At the r²SCAN+rVV10 level, Sr2EuSe3 (space group No. 164) shows a reflectivity at 450 nm of 19 %, a reflectivity at 550 nm of 17 %, a reflectivity at 633 nm of 16 % and a reflectivity at 650 nm of 16 %.

At the r²SCAN+rVV10 level, La4AgSe2S (space group No. 10) shows a reflectivity at 450 nm of 24 %, a reflectivity at 550 nm of 18 %, a reflectivity at 633 nm of 52 % and a reflectivity at 650 nm of 56 %.

According to r2SCAN, TaRu5Ga4 (space group No. 123) has a reflectivity at 450 nm of 48 %, a reflectivity at 550 nm of 47 %, a reflectivity at 633 nm of 45 % and a reflectivity at 650 nm of 44 %.

At the r²SCAN+rVV10 level, Sr2HgBiP (space group No. 11) shows a reflectivity at 450 nm of 40 %, a reflectivity at 550 nm of 42 %, a reflectivity at 633 nm of 43 % and a reflectivity at 650 nm of 43 %.

According to r2SCAN, Ti2NbPd (space group No. 123) has a reflectivity at 450 nm of 53 %, a reflectivity at 550 nm of 68 %, a reflectivity at 633 nm of 68 % and a reflectivity at 650 nm of 68 %.

At the r2SCAN level, La2Au4ZnBi (space group No. 164) shows a reflectivity at 450 nm of 47 %, a reflectivity at 550 nm of 56 %, a reflectivity at 633 nm of 52 % and a reflectivity at 650 nm of 52 %.

According to r2SCAN, Pd2BiSb (space group No. 57) has a reflectivity at 450 nm of 59 %, a reflectivity at 550 nm of 67 %, a reflectivity at 633 nm of 74 % and a reflectivity at 650 nm of 75 %.

According to r2SCAN, Mg3Zr12Zn (space group P4/mmm) has a reflectivity at 450 nm of 51 %, a reflectivity at 550 nm of 55 %, a reflectivity at 633 nm of 59 % and a reflectivity at 650 nm of 60 %.

At the r2SCAN level, Sc2ZrAl5 (space group No. 139) shows a reflectivity at 450 nm of 54 %, a reflectivity at 550 nm of 60 %, a reflectivity at 633 nm of 62 % and a reflectivity at 650 nm of 62 %.

At the r2SCAN level, VIrAl2 (space group No. 225) shows a reflectivity at 450 nm of 38 %, a reflectivity at 550 nm of 32 %, a reflectivity at 633 nm of 28 % and a reflectivity at 650 nm of 27 %.

At the r2SCAN level, Ca2Mg4Zn (space group R-3m) shows a reflectivity at 450 nm of 76 %, a reflectivity at 550 nm of 73 %, a reflectivity at 633 nm of 78 % and a reflectivity at 650 nm of 78 %.

According to r2SCAN, SrPt3O4 (space group Pm-3n) has a reflectivity at 450 nm of 30 %, a reflectivity at 550 nm of 33 %, a reflectivity at 633 nm of 42 % and a reflectivity at 650 nm of 42 %.

According to r2SCAN, Sr4Sn5Ge2 (space group No. 10) has a reflectivity at 450 nm of 48 %, a reflectivity at 550 nm of 46 %, a reflectivity at 633 nm of 47 % and a reflectivity at 650 nm of 48 %.

At the r2SCAN level, SrPd2Ga3 (space group No. 63) shows a reflectivity at 450 nm of 51 %, a reflectivity at 550 nm of 57 %, a reflectivity at 633 nm of 55 % and a reflectivity at 650 nm of 54 %.

At the r2SCAN level, CoAl3 (space group No. 62) shows a reflectivity at 450 nm of 50 %, a reflectivity at 550 nm of 48 %, a reflectivity at 633 nm of 47 % and a reflectivity at 650 nm of 48 %.

At the r2SCAN level, Mg5Cu6Zn (space group Immm) shows a reflectivity at 450 nm of 78 %, a reflectivity at 550 nm of 77 %, a reflectivity at 633 nm of 65 % and a reflectivity at 650 nm of 66 %.

At the r2SCAN level, Sc6AlP2Se3 (space group C2/m) shows a reflectivity at 450 nm of 31 %, a reflectivity at 550 nm of 34 %, a reflectivity at 633 nm of 40 % and a reflectivity at 650 nm of 41 %.

At the r2SCAN level, Mg2Co3Cu (space group No. 166) shows a reflectivity at 450 nm of 56 %, a reflectivity at 550 nm of 58 %, a reflectivity at 633 nm of 63 % and a reflectivity at 650 nm of 64 %.

According to r²SCAN+rVV10, CaNi (space group No. 194) has a reflectivity at 450 nm of 49 %, a reflectivity at 550 nm of 42 %, a reflectivity at 633 nm of 43 % and a reflectivity at 650 nm of 45 %.

At the r2SCAN level, Sc5Pd4Zn (space group No. 123) shows a reflectivity at 450 nm of 27 %, a reflectivity at 550 nm of 38 %, a reflectivity at 633 nm of 57 % and a reflectivity at 650 nm of 60 %.

At the r2SCAN level, BaZnIn3 (space group No. 107) shows a reflectivity at 450 nm of 63 %, a reflectivity at 550 nm of 56 %, a reflectivity at 633 nm of 57 % and a reflectivity at 650 nm of 58 %.

According to r2SCAN, CaRhIn5 (space group No. 123) has a reflectivity at 450 nm of 63 %, a reflectivity at 550 nm of 66 %, a reflectivity at 633 nm of 67 % and a reflectivity at 650 nm of 67 %.

According to r2SCAN, Hf4InC2Se (space group No. 187) has a reflectivity at 450 nm of 43 %, a reflectivity at 550 nm of 47 %, a reflectivity at 633 nm of 47 % and a reflectivity at 650 nm of 48 %.

According to r²SCAN+rVV10, PdN2Se (space group No. 63) has a reflectivity at 450 nm of 24 %, a reflectivity at 550 nm of 24 %, a reflectivity at 633 nm of 33 % and a reflectivity at 650 nm of 33 %.